Calculated properties

Co2Sn3Pb in Fmm2 was studied in r²SCAN+rVV10, where its mean density of states in a window of roughly ±0.2 eV centred on EF equals 0.482 states/eV per atom.
the α-Ta(111)/trigonal SrMg2Bi2(0001) interface was studied in r²SCAN+rVV10, where its shortest interatomic distance across the interface equals 2.82 Å and its interfacial dipole equals 1.04 eV.
Ir1 Mg8 Pt2 in C2/m was studied in r²SCAN, where its incompressibility equals 64 GPa.
As2 Fe1 Hf3 Sc3 in P-62m was studied in r²SCAN + spin-orbit coupling, where its MAE density equals -0.42 MJ/m³, its magneto-crystalline anisotropy energy E_MCA equals -0.47 meV per magnetic atom and its spin-only saturation magnetization μ₀M_s equals 0.21 T.
Within r²SCAN+rVV10 and r²SCAN, SrCaZnSbAs in Cmc21 is found to have an elastic tensor component C11 of 102 GPa, an elastic tensor component C12 of 34.0 GPa, an elastic tensor component C13 of 30.8 GPa, an elastic tensor component C22 of 75.2 GPa, an elastic tensor component C23 of 28.6 GPa and an elastic tensor component C33 of 63.4 GPa.
Within r²SCAN, MgIrIn4 in Pmma is found to have an Ir 5d PDOS at EF (states/eV/Ir atom) of 0.35, an In 5s PDOS at EF (states/eV/In atom) of 0.050 and an In 5p PDOS at EF (states/eV/In atom) of 0.22.
Hf3 K10 Mo12 O48 Pb1 in R-3 was studied in r²SCAN, where its calculated spin-orbit-corrected direct band-gap energy equals 3.19 eV.
Within r²SCAN, Hf2 Mo1 O12 P2 in Pbcn is found to have an avg. Bader charge (Hf) of 2.85 e, an avg. Bader charge (Mo) of 2.80 e, an avg. Bader charge (P) of 3.93 e and an avg. Bader charge (O) of -1.36 e.
Within r²SCAN, Cu4 La3 Pd2 in C2/m is found to have an imaginary part of the dielectric constant due to interband transitions at 3 eV of 12 and an imaginary part of the dielectric constant due to interband transitions at 5 eV of 5.8.
Within r²SCAN+U, the (120) face of Cu1 Lu1 O3 in Pnma is found to have a surface energy per unit area of 1.3 J/m².
O3 Sc1 Sm1 in Pnma was studied in optB86b-vdW, where its incompressibility equals 172 GPa.
Co1 Ga1 Ir2 in Fm-3m was studied in r²SCAN, where its unscreened free-electron (Drude) plasma energy equals 4.94 eV, its energy of the lowest-lying plasmon equals 20.43 eV, its opaque-surface solar absorptance α_sol equals 46 %, its visible transmittance T_vis at a film thickness of 10 nm equals 16 % and its mean imaginary part of the interband dielectric function from 800 to 2500 nm equals 16.
Within r²SCAN+rVV10, Ga1 La1 Sb2 in P6/mmm is found to have a density of states at the Fermi level of 0.24 per eV per atom.
Nb4 O15 Sr5 in P-3c1 was studied in PBE+D3, where its enthalpy of formation equals -3.0 eV per atom.
Within r²SCAN+rVV10, a neutral K vacancy in Bi1 Ho3 K4 Te8 in R-3m (Wyckoff position 3a at (0, 0, 0), K-rich limit) is found to have a formation energy before relaxation of 3.14 eV.
TbCoO3 in Pnma was studied in r²SCANh, where its enthalpy of formation equals -2.7 eV per atom.
Within SevenNet-l3i5 (machine-learned potential), Mg2 Mn1 Pd3 in P-3m1 (remark: not the ground state) is found to have a lowest optical phonon frequency at Γ (imaginary shown as negative) of 39.14 cm^-1.
Within r²SCAN, Ge1 Nb2 Ni2 Si1 in Pmc21 is found to have an avg. Bader charge (Nb) of 1.13 e, an avg. Bader charge (Ni) of -0.54 e, an avg. Bader charge (Ge) of -0.74 e and an avg. Bader charge (Si) of -0.45 e.
K1 O7 Sb1 Zn4 in P63mc was studied in r²SCAN, where its average on-site IFC (K) equals 32 N/m, its average on-site IFC (Zn) equals 196 N/m, its average on-site IFC (Sb) equals 521 N/m and its average on-site IFC (O) equals 215 N/m.
Within r²SCAN, Ir1 Pd2 Ta1 in Amm2 is found to have a Ta 5d PDOS at EF (states/eV/Ta atom) of 0.40, a Pd 4d PDOS at EF (states/eV/Pd atom) of 0.18 and an Ir 5d PDOS at EF (states/eV/Ir atom) of 0.31.
Within r²SCAN, Cu1 La2 N1 in Cmcm is found to have an enthalpy of formation of -0.8 eV per atom.
Within PBEsol+DMFT at 600 K with U = 6.5 eV and a fixed double counting, Ni1 Pd3 Se1 in P21 (u: 6.5, double counting: fixed, bands: pbesol, kelvin: 600) is found to have a proportion of states on the magnetic ions at the poorer edge of the DMFT band gap, defined as 0 if the gap is absent or set by a broad band of 0.00 %.
Within HSE06, H2 O4 Rh1 Tl1 in C2/c is found to have a calculated energy gap of 2.2 eV.
Within r²SCAN, Mo2Mn3Si in R-3m is found to have a Mo-site Vzz of -3.38 ×10²¹ V/m², an asymmetry parameter of the electric field gradient at Mo of 0.43, an unsigned quadrupole coupling constant (QCC) of Mo of 1.80 MHz, a highest pure quadrupole resonance frequency of molybdenum of 0.522 MHz, a Mn-site Vzz of -2.60 ×10²¹ V/m² and an asymmetry parameter of the electric field gradient at Mn of 0.77.